Q: What does HSE06 give for tetragonal Ru3VGe2 (space group No. 123)?
A: The density of electronic states g(E) within roughly 0.2 eV on either side of the Fermi level is 0.116 states/eV per atom, the degree of spin polarisation around E_F is 15.67 % and the maximum atom-resolved spin moment is 1.226 Bohr magnetons.

Q: What does r²SCAN give for tetragonal AmClF (space group No. 129)?
A: The atomic volume is 19.7 Å³ per atom.

Q: What does PBEsol give for YMnIr2Al (space group I-4m2) (remark: not the ground state)?
A: The c13 is 134.4 GPa, the c33 is 198.6 GPa, the c44 is 31.28 GPa, the maximum atom-resolved spin moment is 3.006 Bohr magnetons, the ν_H is 0.393 and the polycrystalline longitudinal elastic wave velocity v_l is 4.238 km s⁻¹.

Q: What does r²SCAN give for orthorhombic Cu2GeS3 (copper germanium sulfide) (space group No. 44)?
A: The atomic volume is 18.3 Å³ per atom.